Simulation summary

We ran DFT-r2SCAN on tetragonal Mg3Hg2Be5F20 (I41/a) and found that its volume of the conventional unit cell is 1192 Å³, its number of formula units Z is 4 and its volume per atom is 9.930 Å³.
When CeOCl (P4/nmm) is calculated with MACE-MPA-0 (machine-learned potential), the conventional cell volume is 112.7 Å³ and the number of atoms in the cell is 6.
When otavite (CdCO3) is calculated with DFT-PBEsol, the cell volume (hexagonal axes) is 344.7 Å³ and the number of formula units Z is 6.
We ran r2SCAN+rVV10 on monoclinic RuSb3O7 (C2) and found that its unit cell volume (44 atoms) is 584.3 Å³ and its volume per atom is 13.28 Å³.
When TaON (Pca21) is calculated with r2SCANh, the unit cell volume (12 atoms) is 124.0 Å³.
When triclinic MnFeTi2O6 (P1) is calculated with r2SCAN+U, the volume of the conventional unit cell is 107.7 Å³ and the number of formula units Z is 1.
We ran DFT-r2SCAN on orthorhombic MnTcO4 (Cmmm) and found that its cell volume V is 121.1 Å³, its number of atoms in the cell is 12 and its volume per atom is 10.09 Å³.
We ran DFT-PBEsol on LuS2 (P4/nmm) and found that its unit cell volume (6 atoms) is 108.4 Å³.
We ran PET-OMAD-S (machine-learned potential) on triclinic Au2Hg2Sc2TeS5 (P1) and found that its volume of the conventional unit cell is 292.8 Å³, its number of formula units Z is 1 and its volume per atom is 24.40 Å³.
When cubic Cd3In (Pm-3m) is calculated with DFT-r2SCAN, the cell volume V (Z = 1) is 90.83 Å³.
We ran DFT-HSE06 on monoclinic Ba2Sr3Ca(BO3)4 (P2/m) and found that its volume of the unit cell is 301.0 Å³ and its number of formula units Z is 1.
When orthorhombic HfO2 (Pbcn) is calculated with DFT-PBEsol, the conventional cell volume is 145.8 Å³, the number of atoms in the cell is 12 and the volume per atom is 12.15 Å³.
We ran DFT-PBEsol on hexagonal LuPtSn (P-62m) and found that its conventional cell volume (Z = 3) is 183.3 Å³.
When tetragonal W2TiC3 (I4/mmm) is calculated with DFT-PBEsol, the volume of the conventional unit cell is 121.6 Å³, the number of formula units Z is 2 and the volume per atom is 10.13 Å³.
When MgCu2Sn2 (C2/m) is calculated with MACE-MPA-0 (machine-learned potential), the volume of the conventional unit cell (Z = 2) is 206.4 Å³.
When monoclinic InAlSe2 (Cc) is calculated with mBEEF, the unit cell volume is 451.7 Å³ and the number of formula units Z is 4.
We ran DFT-r2SCAN on cubic Sc3GeN (Pm-3m) and found that its volume of the conventional unit cell (Z = 1) is 82.20 Å³ and its volume per atom is 16.44 Å³.
When tetragonal Mn6VO8 (P-42m) is calculated with r2SCAN+U, the unit-cell volume is 206.8 Å³ and the number of formula units Z is 1.
We ran DFT-r2SCAN on triclinic Ga2NbO5 (P-1) and found that its volume of the unit cell is 393.3 Å³ and its number of formula units Z is 4.
We ran DFT-r2SCAN on Li2Cd2In (R-3m) and found that its cell volume (hexagonal axes, 15 atoms) is 290.7 Å³.
When monoclinic TiNi2Al5 (Cm) is calculated with SevenNet-l3i5 (machine-learned potential), the unit cell volume (Z = 2) is 226.0 Å³.
We ran DFT-r2SCAN on tetragonal Sc5Ni4Zn (P4/mmm) and found that its unit cell volume is 161.5 Å³ and its number of formula units Z is 1.
We ran DFT-r2SCAN on monoclinic LaYGa2O6 (C2/c) and found that its unit-cell volume (40 atoms) is 558.4 Å³.
When monoclinic Al2In2PAs3 (C2/m) is calculated with DFT-PBEsol, the conventional cell volume (16 atoms) is 315.5 Å³.